First-principles data

Task: estimate the GGA-PBE result for KTlSe2 (I4/mcm).
Answer: magnetic moment 0.00 μB per formula unit

Task: estimate the r²SCAN result for Rb2PtP2 (Cmcm).
Answer: magnetic moment 0.00 μB per formula unit

Q: What does r²SCAN give for Sr5Cu2N4 (P4/ncc)?
A: The magnetic moment is 0.00 μB per formula unit.

Task: estimate the r²SCAN result for FeSc3O6 (Cm).
Answer: magnetic moment 0.00 μB per formula unit